{"compound": "HfSiO4", "space_group": "Cmmm, #65", "method": "DFT (PBE)", "unit cell volume [Å³]": 125.9, "number of atoms in the cell": 12}
{"compound": "GaAl3P2Sb2", "space_group": "R3m, #160", "method": "r2SCAN+SOC", "unit cell volume (hexagonal axes, 24 atoms) [Å³]": 593.6, "volume per atom [Å³]": 24.73}